Computed values

orthorhombic ordered Zr₀.₇₅Ti₀.₂₅Se₂ [Imm2] by HSE06 → volume of the conventional unit cell 1225 Å³, number of atoms in the cell 48
perovskite calcium stannate by rigid-ion Morse (force field) → volume of the unit cell 246.5 Å³, number of formula units Z 4
W3S2 [I4/mmm] by LDA → volume of the conventional unit cell (10 atoms) 159.9 Å³, volume per atom 15.99 Å³
monoclinic Cd₃HgTe₄ [Cm] by PBEsol → volume of the unit cell 549.0 Å³, number of formula units Z 2
tetragonal S₂Ta₃ [I4/mmm] by r2SCAN+D3(BJ)-ATM → unit cell volume (10 atoms) 173.2 Å³
monoclinic Ga₃Mg₄SnSr₄ [Pm] by PBEsol → unit-cell volume 326.0 Å³, number of formula units Z 1
PdSb2 [Fm-3m] by PBEsol → unit cell volume (Z = 4) 279.0 Å³, volume per atom 23.25 Å³
monoclinic AlCuN₄SiZr [Pc] by r2SCAN → volume of the conventional unit cell (Z = 2) 182.1 Å³, volume per atom 11.38 Å³
quaternary Heusler MnCoNiSn [F-43m] by MS-PBEl → unit-cell volume 219.7 Å³, number of formula units Z 4
hexagonal ClSbSe [P6₃mc] by HSE06+D3 → unit cell volume (Z = 2) 171.5 Å³
orthorhombic SSeSn₂ [Amm2] by LDA → conventional cell volume 193.7 Å³, number of formula units Z 2
tetragonal RhTi₃W₂ [P4/mmm] by PBEsol → unit cell volume 90.63 Å³, number of formula units Z 1, volume per atom 15.10 Å³
γ-nitrogen by LDA → unit cell volume 66.62 Å³, number of atoms in the cell 4
Ir2Pd3 [R-3m] by SevenNet-l3i5 (machine-learned potential) → unit cell volume (hexagonal axes) 227.3 Å³, number of formula units Z 3
triclinic NiP₄Pt [P1̄] by r2SCAN+D4 → conventional cell volume (6 atoms) 93.66 Å³
Re3B [Cmcm] by LDA → unit cell volume 192.5 Å³, number of formula units Z 4, volume per atom 12.03 Å³
orthorhombic MgO₄VZn [Imma] by r2SCAN → unit cell volume (Z = 4) 290.9 Å³, volume per atom 10.39 Å³
monoclinic As₃Ga₂In₂Sb [Pm] by PBE → unit cell volume 453.1 Å³, number of atoms in the cell 16
monoclinic CoFeNi₅Pd₂ [Cm] by PBEsol → cell volume V 207.3 Å³, number of atoms in the cell 18
PtCu3Al6 [P3m1] by SevenNet-0 (machine-learned potential) → volume of the unit cell 153.1 Å³, number of formula units Z 1, volume per atom 15.31 Å³
triclinic BiBr₃Cl₃HgNa [P1] by MACE-MPA-0 (machine-learned potential) → unit-cell volume (Z = 1) 319.6 Å³
hexagonal silica [P6₂22] by Tersoff (force field) → conventional cell volume 128.5 Å³, number of atoms in the cell 9, volume per atom 14.28 Å³
orthorhombic B₄Ca₂Ir₂Rh₃ [Fmmm] by r2SCAN → volume of the conventional unit cell 602.8 Å³, number of atoms in the cell 44
tetragonal AlGeNa [P4/nmm] by PBEsol → conventional cell volume (6 atoms) 127.0 Å³, volume per atom 21.17 Å³